Cu3VTe3Se (space group R3m), n-type conduction by r2SCAN + spin-orbit coupling (remark: The undoped crystal's own electrons and holes change the coefficient by 10 μV/K or more up to 10¹⁹ per cm³ at 600 K and up to 10²⁰ at 900 K, and the second set's often at heavier doping and lower temperature too. Those values, of which some even have their sign reversed, hang on the gap, and on giving electrons and holes the same relaxation time. r2SCAN usually makes a gap too narrow. HSE06 gives these bands a gap of 1.03 eV) -> Seebeck coefficient at 600 K and a carrier concentration of 1e+18 cm⁻³ -105 μV K⁻¹, Seebeck coefficient at 600 K and a carrier concentration of 1e+19 cm⁻³ -581 μV K⁻¹, Seebeck coefficient at 600 K and a carrier concentration of 1e+20 cm⁻³ -402 μV K⁻¹, Seebeck coefficient at 600 K and a carrier concentration of 1e+21 cm⁻³ -212 μV K⁻¹